Simulation summary

With r²SCAN, we obtain for V6CrFe2 (P-3m1) an unscreened free-carrier plasma energy ħω_p of 3.98 eV, a minimum unscreened plasma energy over polarizations of 3.85 eV, an energy of the lowest-lying plasmon of 10.82 eV, a quasi-static Q_LSPR (−ε_1/ε_2) at 633 nm of 0.05, a total solar absorptance of an opaque surface of 36 % and a daylight transmission at 10 nm thickness of 16 %.